Simulation summary

Hf3Rh2CuGaAl2 [Amm2] / DFT (r2SCAN) / electronic density of states N(EF) with SO coupling: 0.24 per eV per atom
Gd1 Ir2 (111) surface [#227], half a plane of Ir termination above Gd / DFT (r2SCAN) / direction-averaged surface stress (tensile positive): 3.4 N/m
cubic Dy2O3(110)/cubic Y2O3(110) interface / r2SCAN+rVV10 / work of interfacial separation: 3.09 J/m^2 / shortest distance across the interface: 2.24 Å / interface dipole Δ: -0.103 eV
BaRu2C2 [I4/mmm] / DFT (r2SCAN) / density of states within about 0.2 eV of the Fermi energy: 0.451 states/eV per atom
La4RuAg [C2/c] / DFT (r2SCAN) / mean Bader effective charge QB of La: 0.94 e / mean Bader effective charge QB of Ru: -2.03 e / mean Bader effective charge QB of Ag: -1.73 e
Rh2 Sn1 Ti1 [#139] / PET-MAD-S 1.6 (machine-learned potential) / second-order elastic constant C44: 64.63 GPa / Poisson's ratio from the Hill-averaged bulk and shear moduli: 0.328 / polycrystalline longitudinal sound velocity: 5.161 km s⁻¹ / vt (polycrystal): 2.614 km s⁻¹ / Debye temperature from elastic constants: 349.3 K
Ga1 Mg1 Pd1 [#189] / DFT (r2SCAN) / minimum palladium–gallium bond distance d_min: 2.63 Å / minimum magnesium–palladium bond distance d_min: 2.77 Å
Ba2 Ni3 [#164] / r2SCAN+rVV10 / layer thickness z_max − z_min from atomic coordinates: 4.82 Å / relaxation strain of the exfoliated layer: 0.3 % / bulk layer spacing d: 9.15 Å / min. interlayer contact length: 4.87 Å
Ti8CN4 [P-4m2], dilute W solute / DFT (r2SCAN) / dilute heat of solution of W: 1.40 eV / heat of solution of tungsten at its solubility limit: 1.43 eV / ΔV_rel(W): -0.8 Å³
Pd1 Y1 Zn1 [#12] / DFT (r2SCAN) / atomic volume: 19.5 A^3/atom
Dy1 Se2 [#129] / r2SCAN + SOC (remark: The undoped crystal's own electrons and holes change the coefficient by 10 μV/K or more up to 10²⁰ per cm³ at 300 K, up to 10²¹ at 600 K and up to 10²¹ at 900 K, and the second set's often at heavier doping and lower temperature too. Those values hang on the overlap, and on giving electrons and holes the same relaxation time. r2SCAN can close a real gap) / thermoelectric power of the undoped crystal at 300 K: 0 μV/K / thermoelectric power of the undoped crystal at 600 K: 1 μV/K / thermoelectric power of the undoped crystal at 900 K: 1 μV/K
Mn1 Ta8 [#139] / DFT (r2SCAN) / Mn spin moment magnitude (with SOC): 2.93 Bohr magnetons / net μ_spin (SOC): 1.92 μB per formula unit
Al1 P4 Ti3 [#156] / r2SCAN+rVV10 / heat of formation: -0.99 eV/atom
YZr2NbO8 [I-4], on the lattice of LaZr2NbO8 / GW (G₀W₀@r2SCAN) / calculated band-gap energy: 5.13 eV
Ca4 N4 Zr1 [#2] / DFT (r2SCAN) / second-order elastic constant C45: 9.4 GPa / second-order elastic constant C46: 1.7 GPa / second-order elastic constant C56: -0.6 GPa
N1 Nb2 [#136] / DFT (PBEsol) / lowest q = 0 optical phonon frequency ν_opt (minus sign if imaginary): -74.04 cm-1
1L-ZrNCl/1L-TiNBr / r2SCAN+rVV10 / binding energy per unit area: 11.6 meV/Å^2 / d_int: 3.38 Å / interface dipole Δ: -0.0199 eV
V [Im-3m] / optB88-vdW / unit-cell edge length a: 2.984 Å [experiment: a = 3.024 Å (bcc)]
O1 Sc3 V1 [#123] / r2SCAN + SOC / orbital moment of V for c-axis magnetisation: -0.024 Bohr magnetons / orbital moment per V atom (M ∥ a): -0.024 Bohr magnetons
Al5 S8 [#216] / DFT (r2SCAN) / second-order elastic constant C11: 104 GPa / second-order elastic constant C12: 55.3 GPa / second-order elastic constant C44: 31.6 GPa
Ti2Ge [I4/mcm], In substituting for Ge, 1 in 8 / PBEsol+DMFT / largest long-lived d-shell local moment in the paramagnetic state: 0.124 Bohr magnetons / maximum instantaneous local moment of a d shell: 1.660 Bohr magnetons
Mg1 Pt6 W1 [#123] / DFT (r2SCAN) / density of states at the Fermi level: 0.50 per eV per atom
Au1 Fr1 S3 Si1 [#12] / r2SCAN+rVV10 / rms displacement u_rms of Fr along [100] at T = 298 K: 0.164 Å / square root of the b-axis mean-square displacement of Fr at 298 K: 0.156 Å / u_rms of Fr along c at 298 K: 0.204 Å / rms displacement u_rms of Au along [100] at T = 298 K: 0.154 Å / square root of the b-axis mean-square displacement of Au at 298 K: 0.159 Å / u_rms of Au along c at 298 K: 0.136 Å
C3 Cr2 Th2 [#12] / DFT (r2SCAN) / magnitude of CQ(Cr): 25.3 MHz / highest nuclear quadrupole resonance frequency of chromium: 12.8 MHz